Mo2Se3Te (space group P-3m1)
functional: PBE+D3(BJ)
volume of the conventional unit cell (12 atoms): 248.2 Å³

melilite-type MgSr$_{2}$Si$_{2}$O$_{7}$
functional: vdW-DF3-opt2
volume of the conventional unit cell (24 atoms): 332.4 Å³

hexagonal Fe$_{2}$PbO$_{4}$ (space group P6$_{3}$22)
functional: r2SCAN+U
volume of the conventional unit cell (Z = 2): 215.0 Å³

Sc3InSe4 (space group Pm)
functional: r2SCAN+rVV10
volume of the conventional unit cell: 385.1 Å³
number of formula units Z: 2
volume per atom: 24.07 Å³

tetragonal In$_{2}$ScBa (space group P4/mmm)
functional: PET-OMAD-S (machine-learned potential)
volume of the conventional unit cell: 112.1 Å³
number of atoms in the cell: 4

hexagonal CaNaAt$_{3}$ (space group P6$_{3}$/mmc)
functional: r2SCAN meta-GGA
volume of the conventional unit cell (10 atoms): 486.2 Å³
volume per atom: 48.62 Å³

NiAs-type TiTe (space group P6$_{3}$/mmc)
functional: r2SCAN+SOC
volume of the conventional unit cell: 85.29 Å³
number of formula units Z: 2

Tm2Ir5B4 (space group Fmmm)
functional: r2SCAN meta-GGA
volume of the conventional unit cell (Z = 4): 594.9 Å³
volume per atom: 13.52 Å³

BiAsTe3 (space group P21/m)
functional: DFT (PBEsol)
volume of the conventional unit cell (Z = 2): 319.0 Å³

trigonal Cs$_{3}$BiP$_{2}$O$_{8}$ (space group P$\bar{3}$m1)
functional: r2SCAN meta-GGA
volume of the conventional unit cell (Z = 1): 257.2 Å³
volume per atom: 18.37 Å³

monoclinic Nb$_{3}$TaAs$_{2}$P$_{2}$ (space group Cm)
functional: PET-OMat-S (machine-learned potential)
volume of the conventional unit cell: 271.1 Å³
number of atoms in the cell: 16
volume per atom: 16.94 Å³

orthorhombic NbMn$_{2}$TiO$_{8}$ (space group Cmmm)
functional: DFT (PBEsol)
remark: not the ground state
volume of the conventional unit cell: 242.7 Å³
number of formula units Z: 2
volume per atom: 10.11 Å³